DFT results

With r2SCAN+rVV10, we obtain for rubidium gold telluride (Rb3AuTe2) (R-3c, #167) a compression modulus of 15 GPa.
With r2SCAN+rVV10, we obtain for amorphous S79Sb21 (remark: a learned potential made the glass; this method failed its lab check; its conductivities tend to be low) an Allen–Feldman κ at 100 K of 0.141 W/(m·K), an Allen–Feldman κ at 150 K of 0.153 W/(m·K), an Allen–Feldman κ at 200 K of 0.158 W/(m·K), an Allen–Feldman κ at 250 K of 0.161 W/(m·K), an Allen–Feldman κ at 400 K of 0.164 W/(m·K) and an Allen–Feldman κ at 500 K of 0.165 W/(m·K).